Ni₂Pt₇ [No. 162] | r2SCAN meta-GGA | shear modulus: 86 GPa | Young's modulus: 232 GPa